Simulation summary

C₁₁H₁₅NO₇S₂V (P-1) by r2SCAN+rVV10 -> electron band mass 12.00 m_0
BaInSb (P3m1) by PET-MAD-S 1.6 (machine-learned potential) -> E_f -0.85 eV/atom
H₆LiNaSr₂ (Fm-3m) by r²SCAN -> E_hull 75 meV atom⁻¹, cohesive energy per atom 2.51 eV/atom, ρ 2.87 g cm⁻³
CdHgS₂ (Pna2₁) by r²SCAN -> volume per atom 25.7 Å³/atom
Ga₂LaPt₂Sr (P-3m1) by r²SCAN -> unscreened Drude plasma energy 4.66 eV, minimum principal-axis bare plasma energy ħω_p,min 3.49 eV, lowest bulk plasmon energy 12.28 eV, plasmonic figure of merit −ε′/ε″ at 633 nm 0.88, solar absorptance α_s (opaque) 38 %, visible light transmittance of a 10 nm film 49 %
interface of InAs with In₀.₅₆₂₅Al₀.₄₃₇₅As₀.₆₈₇₅Sb₀.₃₁₂₅, coherently strained to (001)-oriented InAs by HSE06 + spin-orbit coupling -> conduction-band offset (second layer minus the first layer) 0.675 eV, valence-band offset (first layer minus the second layer) -0.092 eV, computed band gap E_g of the first layer 0.300 eV, computed band gap E_g of the second layer 0.882 eV
Ba4PoSe3 (Pmmm) by r²SCAN -> r²SCAN bandgap excluding SOC 1.96 eV
CaO₉P₂V₂ (Pnma) by r2SCAN+U shifted to the HSE06 gap -> computed absorption onset relative to the band gap 0.45 eV, direct absorption onset at α = 10 μm⁻¹ 4.68 eV, direct contribution to the absorption coefficient at 589 nm 0.00 per μm, ideal PCE at 0.5 μm absorber thickness (direct transitions only) 6.8 %
RhSi₂V₅ (P-4m2) by r²SCAN -> superconducting gap Δ 0.62 meV, relative spread of the superconducting gap 48 %, London penetration length 64 nm, coherence length 71 nm, phonon-enhanced Sommerfeld coefficient 20 mJ/(K² mol of formula units), density of states at the Fermi level for both spins 0.69 per eV per atom
Nb₂Se₃ (P2₁/m), Nb 3d core level, reference: niobium, in space group 229 by r²SCAN -> Fermi-referenced E_B 203.49 eV, core-electron binding energy shift (ΔCEBE) 1.19 eV, initial-state contribution to the core-level shift 1.34 eV, final-state part of the XPS binding energy shift -0.15 eV
AuInPt (Imma) by r²SCAN -> lowest optical phonon frequency at Γ (imaginary shown as negative) 37.46 cm-1
epsilon-Ag2V4O11 (C2/m) by r²SCAN -> electron band mass 1.90 m_0
CuS₇SnY₃ (P6₃), holes by HSE06 + spin-orbit coupling -> maximum power factor per unit relaxation time (PF/τ) at 300 K 6.6 ×10¹⁰ W/(m K² s), maximum power factor per unit relaxation time (PF/τ) at 600 K 11 ×10¹⁰ W/(m K² s), maximum power factor per unit relaxation time (PF/τ) at 900 K 12 ×10¹⁰ W/(m K² s)
Ga₄O₈Sn (C2/m), neutral oxygen monovacancy, at the O-rich extreme by r²SCAN -> formation enthalpy 4.42 eV
HfTi2V2N5 (I4/mmm), (110) surface, 8.5 Å film by TM -> E_vac − E_F 2.86 eV
As₂Ga₃InP₂ (R3m), shear strain of +2.25% between the [0001] and [1-100] directions by GFN1-xTB (tight binding) -> lowest optical phonon frequency at Γ (imaginary shown as negative) 32.27 cm-1